Compound, Space group, Theory, Bulk modulus B0 [GPa]
La2NiPd3Al2, P3m1, r²SCAN, 88
TiCuAl, "P63/mmc, no. 194", PBEsol, 132
ordered Ba0.5Sr0.5In3, "P-6m2, no. 187", r²SCAN, 31
TiGe, "Pnma, no. 62", r²SCAN, 136